Task: estimate the HSE06 hybrid DFT result for HgB4O6F2 in P-1.
Answer: calculated minimum direct energy gap 5.13 eV, calculated band gap with SOC 4.95 eV and calculated minimum vertical band gap in the presence of SOC 5.09 eV

Q: What does HSE06 hybrid DFT give for BiClF8 in P-1?
A: The calculated minimum direct energy gap is 4.33 eV, the calculated band gap with SOC is 4.36 eV and the calculated minimum vertical band gap in the presence of SOC is 4.36 eV.